hexagonal BN, C(B)–V(N) pair / DFT-r2SCAN (remark: C_B–v_N can rearrange into a lower defect) / metastable (0/−) acceptor level above the valence band: 3.64 eV / metastable (−/2−) double acceptor level above the valence band: 2.98 eV
β-Ga2O3, F(O)–O(i) pair / DFT-r2SCAN (remark: the host may rearrange around F_O–O_i(+1); F_O–O_i(0) has rearranged away from the named sites) / metastable (+/0) donor level above the valence band: 1.36 eV
quartz (SiO2) (P3_221), Mg(Si)–S(O) pair / DFT-HSE06 (remark: Mg_Si–S_O(+1) may not be converged) / metastable (2+/+) double donor level above the valence band: 2.61 eV / metastable (2+/+) double donor level below the conduction band: 5.17 eV / metastable (+/0) donor level above the valence band: 2.61 eV / metastable (+/0) donor level below the conduction band: 5.17 eV
MgO (Fm-3m), Al on Mg's site next to B on Mg's site / PBE0 (remark: Al_Mg–B_Mg(-3) can rearrange into a lower defect; Al_Mg–B_Mg(-3) has rearranged away from the named sites; the host may rearrange around Al_Mg–B_Mg(-3); some electrons of Al_Mg–B_Mg(-3) may be the host's own; Al_Mg–B_Mg can rearrange into a lower defect) / metastable (2−/3−) triple acceptor level above the valence band: 6.68 eV
monoclinic HfO2 (P21/c), Ca on Hf's site next to La on Hf's site / DFT-r2SCAN (remark: the host may rearrange around Ca_Hf–La_Hf(-1)) / metastable (−/2−) double acceptor level above the valence band: 1.09 eV
ZrSiO4 (I4_1/amd), P(Si)–P(Si) pair / DFT-HSE06 / metastable (−/2−) double acceptor level above the valence band: 5.59 eV / metastable (−/2−) double acceptor level below the conduction band: 0.86 eV / metastable (2−/3−) triple acceptor level above the valence band: 6.25 eV / metastable (2−/3−) triple acceptor level below the conduction band: 0.20 eV
C (Fd-3m), N on C's site next to S on C's site / DFT-HSE06 / metastable (+/0) donor level above the valence band: 4.33 eV / metastable (+/0) donor level below the conduction band: 0.97 eV
rutile GeO2, F(O)–V(Ge) pair / DFT-HSE06 (remark: F_O–v_Ge can rearrange into a lower defect) / metastable (−/2−) double acceptor level above the valence band: 1.33 eV / metastable (−/2−) double acceptor level below the conduction band: 2.41 eV
wurtzite GaN (P6_3mc), F(N)–P(N) pair / DFT-r2SCAN / metastable (2+/+) double donor level above the valence band: 1.93 eV / metastable (+/0) donor level above the valence band: 1.46 eV
4H-SiC, P(C)–N(i) pair / DFT-r2SCAN / metastable (2+/+) double donor level above the valence band: 0.57 eV / metastable (+/0) donor level above the valence band: 0.39 eV
wurtzite AlN, Mg(Al)–V(Al) pair / DFT-HSE06 (remark: Mg_Al–v_Al(+2) can rearrange into a lower defect; the host may rearrange around Mg_Al–v_Al(+2); Mg_Al–v_Al can rearrange into a lower defect) / metastable (2+/+) double donor level above the valence band: 0.39 eV / metastable (2+/+) double donor level below the conduction band: 5.21 eV
ZnTe (F-43m), point defect H(i) / DFT-HSE06 / metastable (+/0) donor level above the valence band: 1.60 eV / metastable (+/0) donor level below the conduction band: 0.64 eV / metastable (0/−) acceptor level above the valence band: 0.68 eV / metastable (0/−) acceptor level below the conduction band: 1.55 eV
ZrHfO4 (Pc), La(Hf)–Y(Zr) pair, chemically ordered alloy / DFT-r2SCAN / metastable (0/−) acceptor level above the valence band: 0.28 eV / metastable (−/2−) double acceptor level above the valence band: 0.24 eV
bixbyite In2O3, F(O)–V(In) pair / DFT-r2SCAN (remark: the host may rearrange around F_O–v_In(+1)) / metastable (+/0) donor level above the valence band: 1.06 eV
hexagonal La2O3 (P-3m1), Al on La's site next to interstitial H / DFT-r2SCAN / metastable (+/0) donor level above the valence band: 3.90 eV / metastable (0/−) acceptor level above the valence band: 1.75 eV
diamond cubic Si, N(i)–O(i) pair / DFT-HSE06 / metastable (+/0) donor level above the valence band: 1.10 eV / metastable (+/0) donor level below the conduction band: 0.05 eV / metastable (0/−) acceptor level above the valence band: 1.02 eV / metastable (0/−) acceptor level below the conduction band: 0.12 eV
monoclinic ZrO2 (P21/c), Ge on Zr's site next to a vacancy of Zr / DFT-r2SCAN (remark: Ge_Zr–v_Zr(-4) may not be converged) / metastable (3−/4−) transition level above the valence band: 1.40 eV / metastable (4−/5−) transition level above the valence band: 3.61 eV
anatase TiO2 (I41/amd), Mg on Ti's site next to a vacancy of O / DFT-HSE06 (remark: Mg_Ti–v_O(+2) is lower with its parts further apart; the host may rearrange around Mg_Ti–v_O(+2)) / metastable (2+/+) double donor level above the valence band: 1.22 eV / metastable (2+/+) double donor level below the conduction band: 2.43 eV
rutile SnO2 (P4_2/mnm), N(O)–H(i) pair / DFT-r2SCAN / metastable (3+/2+) triple donor level above the valence band: -0.61 eV
beta-Si3N4, Al(Si)–O(N) pair / DFT-HSE06 (remark: the host may rearrange around Al_Si–O_N(-2)) / metastable (−/2−) double acceptor level above the valence band: 4.16 eV / metastable (−/2−) double acceptor level below the conduction band: 1.61 eV
zincblende ZnS, Na(Zn)–V(S) pair / DFT-HSE06 / metastable (+/0) donor level above the valence band: 2.22 eV / metastable (+/0) donor level below the conduction band: 1.15 eV / metastable (0/−) acceptor level above the valence band: 1.59 eV / metastable (0/−) acceptor level below the conduction band: 1.78 eV
CaF2 (Fm-3m), O on F's site next to Y on Ca's site / DFT-HSE06 (remark: the host may rearrange around O_F–Y_Ca(-2)) / metastable (−/2−) double acceptor level above the valence band: 9.14 eV / metastable (−/2−) double acceptor level below the conduction band: 0.32 eV
theta-Al2O3, Ga(Al)–N(O) pair / DFT-HSE06 / metastable (3+/2+) triple donor level above the valence band: 0.42 eV / metastable (3+/2+) triple donor level below the conduction band: 6.15 eV
HfSiO4 (I4_1/amd), La(Hf)–V(O) pair / DFT-r2SCAN / metastable (+/0) donor level above the valence band: 2.96 eV / metastable (0/−) acceptor level above the valence band: 2.70 eV